## La3IrTe2 (Fddd)
r²SCAN+rVV10 results
d_NN(La–Ir): 2.79 Å
d_NN(La–Te): 3.24 Å

## FeLi₄GeO₆ (C2)
r²SCAN+U results
d_NN(Fe–O): 1.86 Å
d_NN(Ge–O): 1.87 Å
d_NN(Li–O): 1.99 Å

## Nb₄BTe₅ (C2/m)
r²SCAN results
d_NN(Nb–B): 2.20 Å
d_NN(Nb–Te): 2.76 Å

## C₄H₂CsN₃O₄ (P2₁/c)
r²SCAN+rVV10 results
d_NN(N–H): 1.04 Å
d_NN(O–H): 1.05 Å
d_NN(C–O): 1.22 Å
minimum N–N interatomic distance: 1.31 Å
d_NN(C–N): 1.34 Å
d_NN(Cs–O): 3.04 Å